Computed values

Formula  Symmetry  Theory  Result
TaW3C2N2  Pmm2  PBEsol  volume of the unit cell (8 atoms) 82.67 Å³; volume per atom 10.33 Å³
FeRhF6  R-3  r2SCAN+U  volume of the conventional unit cell (hexagonal axes, Z = 3) 290.6 Å³; volume per atom 12.11 Å³
La2NiAl4Si2  I4/mmm  r2SCAN  conventional cell volume (18 atoms) 353.9 Å³
Y2CoGa4Ge2  I4/mmm  r2SCAN  volume of the conventional unit cell 331.7 Å³; number of formula units Z 2